W2Ni3B (P63/mmc), no spin | r2SCAN meta-GGA | ρ_calc 13.78 g/cm³ | cohesive energy of the solid 6.03 eV per atom | density of states at the Fermi level 0.98 per eV per atom
Pt₂RhSi (P4/mmm), spin-paired calculation | r2SCAN meta-GGA | ρ_calc 15.37 g/cm³ | cohesive energy of the solid 5.76 eV per atom | density of states at the Fermi level 0.54 per eV per atom
I-Cu2WS4 (I-42m) | HSE06+D3 | mean atomic volume 20.1 A^3/atom
rock-salt lithium chloride, +3.6% biaxial strain in (001), no Poisson relaxation | DFT (PBEsol) | strain energy Es 8.897 meV atom⁻¹ | average in-plane normal stress (+ tensile, − compressive) 2.406 GPa
C₂NiY (Cc) | r2SCAN meta-GGA | ρ_calc 5.87 g/cm³ | energy above the convex hull of competing phases 27 meV atom⁻¹ | cohesive energy of the solid 6.41 eV per atom | density of states at the Fermi level 0.24 per eV per atom
ZrOS (P213) | the Bethe-Salpeter equation (on r2SCAN's bands) | Bethe-Salpeter binding energy Eb of the first singlet exciton 0.324 eV | first bright exciton energy above S1 0.000 meV | exciton singlet–triplet splitting 66.5 meV
dolomite-type B₂MgO₆Sn | PET-OMAD-S (machine-learned potential) | elastic stiffness constant C44 68.02 GPa | Hill-averaged Poisson ratio 0.250 | vL (polycrystal) 7.633 km s⁻¹ | polycrystalline transverse sound velocity 4.405 km s⁻¹ | Debye characteristic temperature from elastic data 684.6 K
BN (boron nitride) (Fmm2), two-dimensional (2D) nanosheet, 4 layers thick | DFT-LDA | cleavage energy Ecl 0.17 J m⁻²